{"formula": "Y4Ga3Sn", "sg": "Imm2, #44", "xc": "r²SCAN", "spin polarisation of current [%]": 12}